Calculated properties

## intermetallic CaAuBi in F-43m, No. 216, temperature: 300
r2SCAN results
Seebeck coefficient at zero doping and T = 300 K supported by both carrier scattering models: -22 μV K⁻¹

## lithium barium magnesium silicide (Li2BaMg2Si2) in R-3m, No. 166, temperature: 300
r2SCAN results
Seebeck coefficient at zero doping and T = 300 K supported by both carrier scattering models: -12 μV K⁻¹